First-principles data

When Ca5SnS6 in C2/m is calculated with HSE06, the high-frequency relative permittivity is 5.32, the optical refractive index is 2.31, the birefringence is 0.007, the below-gap reflectance is 0.156 and the electronic polarizability is 39.8 Å³ per formula unit. When Cr5C2Se in Cmmm is calculated with r²SCAN, the theoretical density is 5.83 g/cm³, the energy above the lowest-energy combination of other phases is 118 meV per atom, the cohesive energy (E_coh) is 4.46 eV atom⁻¹ and the N(EF) is 0.36 per eV per atom. When Na4P2Se6 in C2/m is calculated with r2SCAN+rVV10, the convex hull distance ΔE_hull is 0.0 meV per atom, the cohesive energy (E_coh) is 3.16 eV atom⁻¹ and the theoretical density is 3.43 g/cm³. We ran r²SCAN on ZnZr4S8 in R-3m and found that its average partial charge on zinc by Bader partitioning is 1.02 e, its average partial charge on zirconium by Bader partitioning is 2.07 e and its average partial charge on sulfur by Bader partitioning is -1.16 e. When InF3 in Pm-3m is calculated with r2SCAN with spin–orbit coupling, the spin-splitting energy ΔE (VB) is 0.00 meV, the valence-band spin-splitting strength αv is 0.00 eV Å, the conduction-band spin splitting is 0.00 meV and the conduction-band spin-splitting coefficient α is 0.00 eV Å. We ran r²SCAN on C54 titanium digermanide in Fddd and found that its second-order elastic constant C11 is 239 GPa, its second-order elastic constant C12 is 22.6 GPa, its second-order elastic constant C13 is 89.0 GPa, its second-order elastic constant C22 is 245 GPa, its second-order elastic constant C23 is 42.6 GPa and its second-order elastic constant C33 is 332 GPa. When ordered BeTe0.75Se0.25(100) in P-4m2 (outermost layer Be2Te2, subsurface Be2TeSe, from the bulk band edges) is calculated with r²SCAN, the surface ionization energy is 5.56 eV. We ran r2SCAN+rVV10 on monolayer GaSe on Ir(111) and found that its unrelaxed interfacial cleavage energy is 0.911 J m⁻², its interlayer distance is 2.44 Å, its work function Φ of the contact is 5.594 eV and its ΔE_vac on adding the sheet is -1.284 eV.